BiSbSeBr (R-3m) by r2SCAN -> unit cell volume (hexagonal axes) 813.8 Å³, number of formula units Z 6
TaNbO5 (Pm) by PBE -> conventional cell volume 98.73 Å³, number of atoms in the cell 7
CaMg2Ti2O7 (Imm2) by r2SCAN -> cell volume V (24 atoms) 264.2 Å³
Ta2V3Re6Si (Amm2) by PET-MAD-S 1.6 (machine-learned potential) -> unit cell volume (Z = 2) 349.4 Å³, volume per atom 14.56 Å³
MgTi2C (R3m) by SevenNet-0 (machine-learned potential) -> cell volume V (hexagonal axes) 184.8 Å³, number of formula units Z 3
Ru3IrO8 (P2/m) by PET-OMat-S (machine-learned potential) -> unit cell volume (Z = 1) 128.4 Å³
Ba2YMnO6 (Fm-3m) by r²SCAN+U -> cell volume V (Z = 4) 565.2 Å³
BaPbAl4S8 (P422) by MACE-MPA-0 (machine-learned potential) -> unit cell volume 349.2 Å³, number of formula units Z 1